DFT results

Q: What does PET-OMat-S (machine-learned potential) give for tetragonal CoPt$_2$Ni in P4/mmm, tetragonal?
A: The unit cell volume is 53.55 Å³ and the number of formula units Z is 1.

Task: estimate the rev-vdW-DF2 result for orthorhombic CuGa$_2$AlNH$_3$Se$_5$ in Pmn2$_1$, orthorhombic.
Answer: cell volume V 491.9 Å³ and number of atoms in the cell 26

Q: What does r2SCAN give for hexagonal SnZnTi$_6$ in P-6m2, hexagonal?
A: The volume of the conventional unit cell (8 atoms) is 137.2 Å³ and the volume per atom is 17.15 Å³.

Task: estimate the N12 result for Au7Ag3 in C2/m.
Answer: cell volume 344.9 Å³, number of formula units Z 2 and volume per atom 17.24 Å³

Task: estimate the r2SCAN result for rock salt gallium monotelluride.
Answer: conventional cell volume (8 atoms) 200.4 Å³

Q: What does r2SCAN+rVV10 give for triclinic C$_3$H$_7$O$_8$Yb in P-1, triclinic?
A: The volume of the unit cell is 362.5 Å³ and the number of formula units Z is 2.

Q: What does r2SCAN give for cubic Ir$_3$CoMo$_{12}$ in Fm-3, cubic?
A: The cell volume is 971.7 Å³, the number of atoms in the cell is 64 and the volume per atom is 15.18 Å³.

Task: estimate the HSE06 result for tetragonal Ni$_2$SrP$_2$ in I4/mmm, tetragonal.
Answer: unit cell volume 166.9 Å³ and number of atoms in the cell 10